Calculated properties

According to r2SCAN, La2Y3Ga4 [P21/c] has an energy above the convex hull of 0.0 meV per atom, an atomization energy per atom of 4.19 eV/atom, an electronic density of states at the Fermi level N(E_F) of 0.68 per eV per atom, a band value of the electronic specific heat coefficient of 14.49 mJ/(mol K²) and a density of 5.67 g/cc.